Simulation summary

| crystal | method | remark | result | expt. |
|---|---|---|---|---|
| AgTa0.75Sb0.25O3/KNbO3 on SrTiO3(001) | a dielectric-dependent hybrid + SOC | - | barrier height for holes going from the first layer to the second layer 0.436 eV; computed Eg(first layer) 3.49 eV; computed Eg(second layer) 2.98 eV | - |
| β-(InxGa1−x)2O3 (x = 0.125)/β-(InxGa1−x)2O3 (x = 0.25) interface, coherently strained to (001)-oriented β-In0.25Ga1.75O3 | a dielectric-dependent hybrid + SOC | this method failed a lab check: barrier for holes | barrier height for holes going from the first layer to the second layer -0.0532 eV | - |
| Ge/Al0.9375Ga0.0625As0.9375Sb0.0625 on Ge(110) | HSE06 + SOC | - | barrier height for holes going from the first layer to the second layer 1.052 eV; computed Eg(first layer) 0.716 eV; computed Eg(second layer) 1.766 eV | - |
| β-Al0.25In0.25Ga1.5O3/β-Ga2O3 interface, coherently strained to (−201)-oriented β-Al0.5Ga1.5O3 | a dielectric-dependent hybrid + SOC | this method failed a lab check: barrier for holes | barrier height for holes going from the first layer to the second layer 0.118 eV | - |
| InxGa1−xAs (x = 0.1875)/Ge interface, coherently strained to (110)-oriented Ge | HSE06 + SOC | - | barrier height for holes going from the first layer to the second layer -0.462 eV; computed Eg(first layer) 1.057 eV; computed Eg(second layer) 0.716 eV | - |
| NaTa0.25Nb0.75O3/KNbO3 on SrTiO3(001) | a dielectric-dependent hybrid + SOC | - | barrier height for holes going from the first layer to the second layer -0.136 eV; computed Eg(first layer) 3.614 eV; computed Eg(second layer) 2.983 eV | - |
| AlN/AlxGa1−xN (x = 0.0625) interface, coherently strained to (0001)-oriented Al0.0625Ga0.9375N | HSE06 + SOC | this method failed a lab check: barrier for holes | barrier height for holes going from the first layer to the second layer -0.467 eV | - |
| LaScO3/LaxBi1−xLuO3 (x = 0.5) interface, coherently strained to (001)-oriented La0.5Bi0.5LuO3 | a dielectric-dependent hybrid + SOC | - | barrier height for holes going from the first layer to the second layer -0.657 eV; computed Eg(first layer) 5.948 eV; computed Eg(second layer) 3.986 eV | - |
| AlP0.6875Sb0.3125/AlP0.4375Sb0.5625 on InP(001) | HSE06 + SOC | - | barrier height for holes going from the first layer to the second layer -0.083 eV; computed Eg(first layer) 1.234 eV; computed Eg(second layer) 1.367 eV | - |
| In0.5Al0.5P/GaAs on In0.0625Ga0.9375As(001) | HSE06 + SOC | - | barrier height for holes going from the first layer to the second layer -0.784 eV; computed Eg(first layer) 2.185 eV; computed Eg(second layer) 1.240 eV | the interface of GaAs with In0.5Al0.5P: valence band offset = 0.62 eV (GaAs's edge is the higher) |
| β-Al0.75Ga1.25O3/β-Al0.5In0.25Ga1.25O3 on β-Al0.5In0.25Ga1.25O3(001) | a dielectric-dependent hybrid + SOC | this method failed a lab check: barrier for holes | barrier height for holes going from the first layer to the second layer -0.088 eV | - |
| Al0.1875Ga0.8125N/In0.0625Al0.3125Ga0.625N on GaN(0001) | HSE06 + SOC | this method failed a lab check: barrier for holes | barrier height for holes going from the first layer to the second layer -0.078 eV | - |
| Zn0.375Cd0.625S0.5625Se0.4375/AlAs on GaAs(110) | HSE06 + SOC | - | barrier height for holes going from the first layer to the second layer -0.675 eV; computed Eg(first layer) 1.975 eV; computed Eg(second layer) 1.969 eV | - |